Simulation summary

ordered CdSn₀.₅Si₀.₅N₂ (Pmn2₁)
functional: r²SCAN
magnetic moment per atom: 0.0 μ_B/atom

Ta-Ru compound Ta₃Ru (Pm3̄n)
functional: HSE12s
density of states N(E) averaged over approximately EF ± 0.2 eV: 0.510 states/eV per atom